InTe in R3m, #160
functional: PBE+D3(BJ)
cell volume (hexagonal axes, 12 atoms): 422.1 Å³

ScB3N4 in Imm2, #44
functional: PBE+D3(BJ)
cell volume: 165.9 Å³
number of atoms in the cell: 16
volume per atom: 10.37 Å³

C5H5FAtN in P21/m, #11
functional: rVV10
cell volume: 362.1 Å³
number of formula units Z: 2
volume per atom: 13.93 Å³

NiAs-type BaO
functional: r2SCAN
cell volume (Z = 2): 84.64 Å³

MgZn3O4 in P21/m
functional: r2SCAN
cell volume (16 atoms): 153.8 Å³

Y3Ga2PbGe in Cm, #8
functional: r²SCAN+SOC
cell volume (Z = 2): 333.6 Å³

ordered Ga0.875Al0.125P in F-43m, #216
functional: HSE06
cell volume: 1306 Å³
number of atoms in the cell: 64

HfMo3C2N2 in P3m1, #156
functional: MACE-MPA-0 (machine-learned potential)
cell volume: 86.37 Å³
number of atoms in the cell: 8

LiTaWO6 in P-421m, #113
functional: HSE06
cell volume (18 atoms): 203.6 Å³

TiTa3O8 in P2/m, #10
functional: PBE
cell volume: 140.7 Å³
number of atoms in the cell: 12

GaAlO3 in R3m, #160
functional: PBEsol
cell volume (hexagonal axes, Z = 3): 143.8 Å³

VN in P63/mmc, #194
functional: r2SCAN
cell volume (Z = 2): 34.48 Å³
volume per atom: 8.620 Å³